DFT results

δ′-O₃SiSr, interstitial Sr | r2SCAN with HSE06 band edges (remark: further charges may be stable) | no. of unpaired e⁻ (charge +2) 0.00 | no. of unpaired e⁻ (charge +1) 1 | no. of unpaired e⁻ (charge 0) 0.00
geikielite (MgTiO3) (space group R-3), Ti vacancy | r2SCAN with HSE06 band edges | no. of unpaired e⁻ (charge -4) 0.00
FK₅O₁₃Si₄Y₂ (space group P2₁/m, No. 11), O-on-F antisite defect | r2SCAN with HSE06 band edges (remark: further charges may be stable) | no. of unpaired e⁻ (charge 0) 1 | no. of unpaired e⁻ (charge -1) 0.00
Hf(HPO4)2·H2O (space group P21/c), H vacancy, site 4e at 0.33 0.77 0.33 | r2SCAN+rVV10 with HSE06 band edges | no. of unpaired e⁻ (charge 0) 1 | no. of unpaired e⁻ (charge -1) 0.00
calcium-ferrite-type CaCo₂O₄, Y on the Ca site | r2SCAN with HSE06 band edges (remark: further charges may be stable) | no. of unpaired e⁻ (charge +1) 0.00 | no. of unpaired e⁻ (charge 0) 1
B₂S₆Sr₃ (space group C2/c, No. 15), F on the S site, site 8f at 0.22 0.31 0.78 | r2SCAN with HSE06 band edges | no. of unpaired e⁻ (charge +1) 0.00 | no. of unpaired e⁻ (charge 0) 1 | no. of unpaired e⁻ (charge -1) 0.00
CuAu-I ordered As₂GaIn (space group P4̄m2, No. 115), Fe on the Ga site | r2SCAN+rVV10 with HSE06 band edges | no. of unpaired e⁻ (charge 0) 5 | no. of unpaired e⁻ (charge -1) 4
strontium calcium phosphide (Sr₂CaP₂) (space group Ibam, No. 72), Ca monovacancy | r2SCAN+rVV10 with HSE06 band edges (remark: further charges may be stable) | no. of unpaired e⁻ (charge +4) 0.00 | no. of unpaired e⁻ (charge +3) 1 | no. of unpaired e⁻ (charge +2) 0.00 | no. of unpaired e⁻ (charge 0) 0.00 | no. of unpaired e⁻ (charge -2) 0.00